DFT results

HSE06 predicts that a (001) slab of In9Rh2 (space group P2_1/c, #14) (4.8 Å thick film) has a WF of 4.0 eV.